DFT results

At the vdW-DF3-opt2 level, ScPO4 (space group Cmmm) shows a volume of the unit cell of 115.9 Å³, a number of atoms in the cell of 12 and a volume per atom of 9.659 Å³.
At the r2SCAN meta-GGA level, Ca4AuSnN2 (space group Amm2) shows a volume of the conventional unit cell (16 atoms) of 335.6 Å³.